Calculated properties

YMnPd6 in P4/mmm by r²SCAN -> ⟨V_Bader⟩(Y) 13.0 Å^3, ⟨V_Bader⟩(Mn) 11.1 Å^3, ⟨V_Bader⟩(Pd) 17.4 Å^3
La3Ir2Ga3 in No. 12 by r²SCAN -> ⟨V_Bader⟩(La) 23.3 Å^3, ⟨V_Bader⟩(Ir) 24.3 Å^3, ⟨V_Bader⟩(Ga) 24.5 Å^3
Zr6MnRu5 in No. 71 by r²SCAN -> ⟨V_Bader⟩(Zr) 13.2 Å^3, ⟨V_Bader⟩(Mn) 17.0 Å^3, ⟨V_Bader⟩(Ru) 21.8 Å^3
Ti2MnCo5B2 in P4/mbm by r²SCAN -> ⟨V_Bader⟩(Ti) 9.1 Å^3, ⟨V_Bader⟩(Mn) 11.0 Å^3, ⟨V_Bader⟩(Co) 12.0 Å^3, ⟨V_Bader⟩(B) 7.9 Å^3
Y4PtSeS2 in No. 10 by r²SCAN -> ⟨V_Bader⟩(Y) 15.4 Å^3, ⟨V_Bader⟩(Pt) 34.2 Å^3, ⟨V_Bader⟩(Se) 30.9 Å^3, ⟨V_Bader⟩(S) 28.2 Å^3
MnIBr2 in No. 8 by r²SCAN+U+rVV10 -> ⟨V_Bader⟩(Mn) 11.4 Å^3, ⟨V_Bader⟩(I) 40.2 Å^3, ⟨V_Bader⟩(Br) 34.4 Å^3
RbCuCdSe2 in No. 67 by r²SCAN+rVV10 -> ⟨V_Bader⟩(Rb) 28.5 Å^3, ⟨V_Bader⟩(Cu) 18.9 Å^3, ⟨V_Bader⟩(Cd) 19.7 Å^3, ⟨V_Bader⟩(Se) 34.2 Å^3
NaMo3O4(PO4)3 in No. 2 by r²SCAN+U -> ⟨V_Bader⟩(Na) 8.8 Å^3, ⟨V_Bader⟩(Mo) 10.0 Å^3, ⟨V_Bader⟩(P) 2.7 Å^3, ⟨V_Bader⟩(O) 15.7 Å^3
NaLi2PuCl6 in No. 146 by r²SCAN+U -> ⟨V_Bader⟩(Na) 9.4 Å^3, ⟨V_Bader⟩(Li) 3.8 Å^3, ⟨V_Bader⟩(Pu) 20.8 Å^3, ⟨V_Bader⟩(Cl) 33.0 Å^3
C14H14N8NiO2 in P21/c by r²SCAN+rVV10 -> ⟨V_Bader⟩(Ni) 8.9 Å^3, ⟨V_Bader⟩(C) 9.7 Å^3, ⟨V_Bader⟩(O) 18.3 Å^3, ⟨V_Bader⟩(N) 12.6 Å^3, ⟨V_Bader⟩(H) 5.9 Å^3
Y2Mn3RuGe4 in No. 115 by r²SCAN -> ⟨V_Bader⟩(Y) 15.8 Å^3, ⟨V_Bader⟩(Mn) 13.7 Å^3, ⟨V_Bader⟩(Ru) 20.0 Å^3, ⟨V_Bader⟩(Ge) 21.1 Å^3
Ba6Ag5In in Immm by r²SCAN -> ⟨V_Bader⟩(Ba) 30.5 Å^3, ⟨V_Bader⟩(Ag) 38.4 Å^3, ⟨V_Bader⟩(In) 43.7 Å^3